Within r²SCAN+rVV10 with HSE06 band edges, interstitial H in In2Se2S (space group C2/m) (in the growth that favours it most) (remark: The perfect crystal gains by a distortion that a defect or a carrier set off in another calculation, so it is probably unstable at 0 K, and these numbers are for the undistorted form) is found to have a formation energy with Fermi level at valence band top (charge +1) of -0.25 eV and a formation energy with Fermi level at valence band top (charge -1) of 3.13 eV. Li on the Zn site (Li_{Zn}) in zinc selenite (space group #62) (growth conditions giving the lowest defect formation energy) was studied in r²SCAN with HSE06 band edges (remark: further charges may be stable), where its formation energy with Fermi level at valence band top (charge +1) equals 1.94 eV, its formation energy with Fermi level at valence band top (charge 0) equals 1.35 eV and its formation energy with Fermi level at valence band top (charge -1) equals 2.16 eV. A vacant Rh site (Va_{Rh}) in half-Heusler RhZrSb (growth conditions giving the lowest defect formation energy) was studied in r²SCAN with HSE06 band edges, where its formation energy with Fermi level at valence band top (charge +1) equals 0.39 eV, its formation energy with Fermi level at valence band top (charge 0) equals 1.47 eV, its formation energy with Fermi level at valence band top (charge -1) equals 2.54 eV, its formation energy with Fermi level at valence band top (charge -2) equals 3.75 eV and its formation energy with Fermi level at valence band top (charge -3) equals 4.99 eV. Within r²SCAN+rVV10 with HSE06 band edges, Br on Se's site in Ba2SiSe4 (space group P21/m) (site 2e at 0.64 0.25 0.95, in the growth that favours it most) is found to have a formation energy with Fermi level at valence band top (charge +1) of -0.38 eV, a formation energy with Fermi level at valence band top (charge 0) of 1.50 eV and a formation energy with Fermi level at valence band top (charge -1) of 3.52 eV. A vacant P site (Va_{P}) in InCdPSe (space group #160) (growth conditions giving the lowest defect formation energy) was studied in r²SCAN+rVV10 with HSE06 band edges (remark: further charges may be stable), where its formation energy with Fermi level at valence band top (charge +3) equals 0.62 eV, its formation energy with Fermi level at valence band top (charge +2) equals 1.20 eV, its formation energy with Fermi level at valence band top (charge +1) equals 1.25 eV, its formation energy with Fermi level at valence band top (charge 0) equals 2.17 eV, its formation energy with Fermi level at valence band top (charge -1) equals 3.08 eV and its formation energy with Fermi level at valence band top (charge -2) equals 4.99 eV. Within r²SCAN with HSE06 band edges, H in an interstitial position (H_{i}) in HfMg2O4 (space group #12) (growth conditions giving the lowest defect formation energy) is found to have a formation energy with Fermi level at valence band top (charge +1) of -2.18 eV and a formation energy with Fermi level at valence band top (charge -1) of 5.47 eV. A Te interstitial (Te_{i}) in gallium(III) telluride (space group #9) (growth conditions giving the lowest defect formation energy) was studied in r²SCAN+rVV10 with HSE06 band edges (remark: further charges may be stable), where its formation energy with Fermi level at valence band top (charge +2) equals 1.61 eV, its formation energy with Fermi level at valence band top (charge +1) equals 1.66 eV, its formation energy with Fermi level at valence band top (charge 0) equals 1.68 eV, its formation energy with Fermi level at valence band top (charge -1) equals 3.01 eV and its formation energy with Fermi level at valence band top (charge -2) equals 4.21 eV. Ca on Ba's site in Ba2CaPd3O6 (space group Fmmm) (site 8f at 0.25 0.25 0.25, in the growth that favours it most) was studied in r²SCAN with HSE06 band edges (remark: further charges may be stable), where its formation energy with Fermi level at valence band top (charge 0) equals 1.01 eV.